Calculated properties

[r²SCAN] Ba₂Ag₃Sn [Fmmm, orthorhombic]: average QTAIM charge of Ba = 1.30 e, average QTAIM charge of Ag = -0.59 e, average QTAIM charge of Sn = -0.82 e
[r2SCAN+rVV10] SrCa₂MgBr₈ [P2/m, monoclinic]: electron density-of-states effective mass = 0.45 m_0, electron effective density of states (Nc) at room temperature = 7.6e+18 cm⁻³, splitting between the lowest and second-lowest conduction bands = 0.43 eV, hole effective mass m_h* = 3.4 m_0, valence-band density-of-states effective mass = 3.7 m_0, effective density of states in the valence band at room temperature = 1.8e+20 cm⁻³
[a learned potential] melt-quenched amorphous S₆₀.₈Se₁₈.₂Ge₁₄As₇: mass density (ρ) = 2.763 g cm⁻³, atomic density = 33.776 atoms/nm³, average coordination number = 2.353
[r²SCAN] Sr₈Fe₃N₈(201) [C2/m, monoclinic]: surface energy σ = 0.74 J m⁻²